First-principles data

Compound, Symmetry, Case, Theory, Remark, Result
chalcopyrite ZnSiP2, I-42d, holes, HSE06 with spin–orbit coupling, -, peak τ-scaled power factor σS²/τ at 300 K 16 ×10¹⁰ W/(m K² s); peak τ-scaled power factor σS²/τ at 600 K 50 ×10¹⁰ W/(m K² s); peak τ-scaled power factor σS²/τ at 900 K 87 ×10¹⁰ W/(m K² s)
Mo₅Si₃(110) (I4/mcm) deposited on MgAl₂Se₄(0001) (R3̄m), -, -, r2SCAN+rVV10 with HSE06 band edges, this method failed a lab check: a barrier's change between two metals on one substrate, Schottky barrier height for electrons 0.26 eV; Schottky barrier height for holes 1.70 eV